Simulation summary

When AgWK2F6 (Fm-3m) is calculated with DFT (PBE), the cell volume is 734.2 Å³, the number of formula units Z is 4 and the volume per atom is 18.35 Å³. We ran MACE-MPA-0 (machine-learned potential) on CuRuWTi (P4mm) and found that its cell volume is 57.65 Å³ and its number of formula units Z is 1. We ran r2SCAN meta-GGA on BiAg8Se6 (R-3) and found that its cell volume (hexagonal axes) is 1048 Å³, its number of formula units Z is 3 and its volume per atom is 23.29 Å³. We ran r2SCAN+rVV10 on Zr3Li4O8 (P2/c) and found that its cell volume (30 atoms) is 321.3 Å³ and its volume per atom is 10.71 Å³.